Computed values

compound & space group & functional & result \\
\hline
Ta$_9$IrS$_{20}$ & P-1 & r2SCAN+rVV10 & sliding energy barrier 2.34 meV/Å^2; sliding energy barrier (higher value if there are two interlayer gaps) 2.34 meV/Å^2 \\
Ac2CoSi & R3m & optB86b-vdW & sliding energy barrier 2.18 meV/Å^2; sliding energy barrier (higher value if there are two interlayer gaps) 2.18 meV/Å^2 \\
TiAgP$_2$S$_6$ & C2 & r2SCAN+rVV10 & sliding energy barrier 1.79 meV/Å^2; sliding energy barrier (higher value if there are two interlayer gaps) 1.79 meV/Å^2 \\
MoSeS & P-3m1 & r2SCAN+D4 & sliding energy barrier 1.87 meV/Å^2; sliding energy barrier (higher value if there are two interlayer gaps) 2.68 meV/Å^2 \\
Ga$_2$NiS$_4$ & P-3m1 & r2SCAN+rVV10 & sliding energy barrier 1.50 meV/Å^2 \\
GeNCl & R3m & r2SCAN+rVV10 & sliding energy barrier 1.00 meV/Å^2 \\
Ta$_2$CS$_2$ & P3m1 & r2SCAN+rVV10 & sliding energy barrier 2.19 meV/Å^2; sliding energy barrier (higher value if there are two interlayer gaps) 2.19 meV/Å^2 \\
MoTa$_3$S$_8$ & P6$_3$/mmc & r2SCAN+rVV10 & sliding energy barrier 1.98 meV/Å^2; sliding energy barrier (higher value if there are two interlayer gaps) 1.98 meV/Å^2 \\